DFT results

Calculations on tetragonal ScRuCo₂C (#123) with PBEsol yield an average volume per atom of 11.5 Å³/atom.